crystal & symmetry & functional & result \\
\hline
Cs2CuAuCl6 & I4/mmm & DFT-PBEsol & unit cell volume 540.8 Å³; number of formula units Z 2; volume per atom 27.04 Å³ \\
Cs2LiTiSb2 & Ibam & r2SCAN+rVV10 & cell volume (24 atoms) 829.2 Å³ \\